LDA gives InGa3Te10 in Cm (remark: doubtful: it includes the strain energy of another functional's geometry) an E_mix (ref. Ga2Te5 and In2Te5, both Cmc21) of 3.485 meV atom⁻¹.